DFT results

* CsRb2YBr6 [P21/c]: r2SCAN+rVV10 electron effective mass for density of states calculations 2.7 m_e, effective density of states in the conduction band at 300 K 1.1e+20 per cm³, energy of the next conduction band above the lowest one 0.00 eV, valence-band hole effective mass 9.0 m_e, density-of-states mass md* for holes 13 m_e, effective density of states in the valence band at 300 K 1.2e+21 per cm³
* RuCoCuAl intermetallic [P4mm]: DFT-PBEsol ΔHf -0.07 eV per atom
* Sc4IrPd2Zn intermetallic [R-3m]: DFT-r2SCAN mean atoms-in-molecules (AIM) basin volume for Sc 10.8 Å^3, mean atoms-in-molecules (AIM) basin volume for Ir 27.6 Å^3, mean atoms-in-molecules (AIM) basin volume for Pd 24.8 Å^3, mean atoms-in-molecules (AIM) basin volume for Zn 21.3 Å^3
* hafnium copper nitride (Hf3CuN) [Cmcm]: DFT-r2SCAN real part of the dielectric function at 633 nm 1.3, imaginary permittivity ε″ at 633 nm 20
* TlAgCu2Br4 [I222]: r2SCAN+rVV10 shifted to the HSE06 gap na(589 nm) 2.23, nb(589 nm) 2.19, nc(589 nm) 2.17
* dysprosium platinum antimonide (DyPtSb) [I-4m2], external pressure of 6 GPa: DFT-PBEsol a-axis length 4.542 Å, c-axis length 6.445 Å, ρ 11.97 g/cm3, ⟨dNN⟩ 2.784 Å, minimum first-shell coordination distance d_min of Dy 2.784 Å, longest Dy–neighbour distance in the first coordination sphere 2.784 Å
* Ca4Al2Si2O11 [C2], B(Si) center, in the growth limit that most favours this defect: r2SCAN with HSE06 band edges E_f(q = +1, EF = E_VBM) 1.35 eV, E_f(q = 0, EF = E_VBM) 1.76 eV, E_f(q = -1, EF = E_VBM) 2.85 eV
* Sc3Zr2Fe2 intermetallic [C2/m]: DFT-r2SCAN average Bader charge of Sc 1.19 e, average Bader charge of Zr 0.40 e, average Bader charge of Fe -2.19 e
* film of LaRh2(100) on La2Si2O7(011): r2SCAN+rVV10 minimum interfacial distance 2.43 Å, interface dipole Δ 2.06 eV
* Fe3Co intermetallic [P4/mmm], (211) slab: DFT-r2SCAN WF 4.34 eV
* sulfoapatite Ba10(PO4)6S, electron carriers: HSE06+SOC thermoelectric power at 600 K and a carrier density of 1e+18 cm⁻³ -621 μV/K, thermoelectric power at 600 K and a carrier density of 1e+19 cm⁻³ -423 μV/K, thermoelectric power at 600 K and a carrier density of 1e+20 cm⁻³ -231 μV/K, thermoelectric power at 600 K and a carrier density of 1e+21 cm⁻³ -55 μV/K
* CuC2N8·H2O [C2/c]: r2SCAN shifted to the HSE06 gap n (λ = 589 nm, E at 56° to c) 1.65, nb(589 nm) 1.75, index of refraction at 17° to the a-axis for a wavelength of 589 nm 1.89
* Si5O4N4 [Pmn21]: DFT-r2SCAN compression modulus 152 GPa
* double perovskite CaFeTi2O6, (100) slab, Ca2Fe2O4 termination above 3 O, from the bulk band edges: DFT-HSE06 surface ionization energy 3.71 eV
* Mg4P6N12Se [I-43m], (211) slab, a half layer of N termination above N, from the bulk band edges: DFT-r2SCAN surface electron affinity χ 1.07 eV
* gallium aluminum nitride (GaAl3N4) [Cm], Mg(Al) center, under growth conditions most conducive to the defect, on the 2a site at (0.75, 0, 0.08): r2SCAN with HSE06 band edges (remark: further charges may be stable) E_f(q = 0, EF = E_VBM) 2.13 eV, E_f(q = -1, EF = E_VBM) 2.99 eV
* LaAu9Bi2 intermetallic [R-3m]: DFT-r2SCAN EFG tensor eigenvalue Vzz for La 8.15 ×10²¹ V/m², (Vxx − Vyy)/Vzz at the La site 0.00, absolute value of eQV_zz/h at the lanthanum nucleus 40.6 MHz, highest pure quadrupole resonance frequency of lanthanum 8.69 MHz, EFG tensor eigenvalue Vzz for Bi -13.5 ×10²¹ V/m², (Vxx − Vyy)/Vzz at the Bi site 0.00
* V2Co2SiGe [P-4m2]: DFT-HSE06 ρ 6.782 g/cm3, ⟨dNN⟩ 2.330 Å, mean Ge–neighbor distance (4 nearest neighbors) 2.354 Å, mean Si–neighbor distance (4 nearest neighbors) 2.318 Å
* wurtzite gallium(III) nitride, In(Ga)-F(i): DFT-HSE06 (remark: In_Ga–F_i(+1) is lower with its parts further apart; In_Ga–F_i can rearrange into a lower defect; the host may rearrange around In_Ga–F_i(+1); F_i can rearrange into a lower defect) E_bind (energy released on pairing) for In(Ga) (q = 0) + F(i) (q = +1) → (In(Ga)-F(i)) (q = +1) -0.10 eV
* yttrium manganese aluminum sulfide (Y3MnAlS7) [P63]: DFT-r2SCAN EFG tensor eigenvalue Vzz for Y -5.52 ×10²¹ V/m², (Vxx − Vyy)/Vzz at the Y site 0.10, EFG tensor eigenvalue Vzz for Mn -0.141 ×10²¹ V/m², (Vxx − Vyy)/Vzz at the Mn site 0.00, absolute value of eQV_zz/h at the manganese nucleus 1.13 MHz, highest pure quadrupole resonance frequency of manganese 0.338 MHz
* Ta12NbO33 [C2], (001) surface, ending in O over Nb and, on the other side, ending in O over Ta: DFT-r2SCAN avg. surface energy γs 1.23 J/m2, average isotropic surface stress (positive = tensile) 3.6 N/m
* CaIrO3-type magnesium metasilicate: DFT-PBEsol ΔHf -2.74 eV per atom; vs experiment: MgSiO3 (enstatite (α1), Pbca): formation enthalpy = -1550 kJ/mol (298 K)
* lanthanum indium sulfide (La3InS6) [Cmc21]: r2SCAN+rVV10 and r2SCAN largest squared electromechanical coupling factor for thickness-shear vibration 0.3 %, maximum effective transverse piezoelectric coefficient e31,f 0.10 C m⁻², maximum piezoelectric energy-harvesting figure of merit (FOM) 0.09 GPa
* barium calcium ruthenium oxide (BaCaRu2O8) [R-3]: DFT-r2SCAN elastic stiffness C15 -0.1 GPa